Simulation summary

1. Ca₂TaMoO₆ [#14]: the RPA on the spins' coupling (on r²SCAN+U's orbitals) lead of parallel spins by the RPA -18 meV per magnetic atom
2. lithium manganese phosphate (LiMnPO₄) [#9]: the RPA on the spins' coupling (on r²SCAN+U's orbitals) (remark: too small to rank the orders) lead of parallel spins by the RPA -3 meV per magnetic atom